## inverse spinel Mg2SnO4 (space group Imma), O vacancy, site 8h at 0 0.02 0.24, in the growth that favours it most
r2SCAN with HSE06 band edges results
remark: further charges may be stable
formation energy for EF in the middle of the band gap: 1.46 eV

## hexagonal cadmium sulfide, Co atom occupying a Cd lattice site (CoCd), defect formation energy minimized over growth conditions
r2SCAN+rVV10 with HSE06 band edges results
formation energy for EF in the middle of the band gap: 0.20 eV

## CoP2 (space group P21/c), S on P's site, site 4e at 0.34 0.63 0.13, in the growth that favours it most
r2SCAN with HSE06 band edges results
formation energy for EF in the middle of the band gap: 0.18 eV

## Ag2Ga2SeS3 (space group No. 5), interstitial H atom (H_i), defect formation energy minimized over growth conditions
r2SCAN with HSE06 band edges results
formation energy for EF in the middle of the band gap: 1.38 eV